Q: What does r2SCAN+rVV10 give for CsTlIBr (R3m)?
A: The energy separation between the two highest valence bands is 0.48 eV.

Q: What does r2SCAN+rVV10 give for C13H13NO5 (Pc)?
A: The energy separation between the two highest valence bands is 0.00 eV.

Task: estimate the r2SCAN result for BaO₆H₄ (P1).
Answer: energy separation between the two highest valence bands 0.05 eV

Task: estimate the r2SCAN result for potassium yttrium copper selenide (K₂Y₄Cu₄Se₉) (C2/m).
Answer: energy separation between the two highest valence bands 0.02 eV

Task: estimate the r2SCAN result for strontium mercury cadmium fluoride (SrHg₂CdF₈) (I-4m2).
Answer: energy separation between the two highest valence bands 0.07 eV

Task: estimate the r2SCAN result for erbium cadmium neptunium oxide (ErCdNpO₆) (P4₂nm).
Answer: energy separation between the two highest valence bands 0.00 eV

Task: estimate the r2SCAN+rVV10 result for BaSrCa2Cl8 (P2/m).
Answer: energy separation between the two highest valence bands 0.01 eV

Q: What does r2SCAN+rVV10 give for Cs2MgCl4 (Pnma)?
A: The energy separation between the two highest valence bands is 0.00 eV.

Q: What does r2SCAN+rVV10 give for DyYGeCl₂ (P3m1)?
A: The energy separation between the two highest valence bands is 0.00 eV.

Task: estimate the r2SCAN+rVV10 result for gallium tin chloride (Ga₂SnCl₈) (C2/m).
Answer: energy separation between the two highest valence bands 0.72 eV

Q: What does r2SCAN+rVV10 give for KScP₂S₆ (Fdd2)?
A: The energy separation between the two highest valence bands is 0.00 eV.

Task: estimate the r2SCAN+rVV10 result for TlAgIn2Cl8 (R-3).
Answer: energy separation between the two highest valence bands 0.00 eV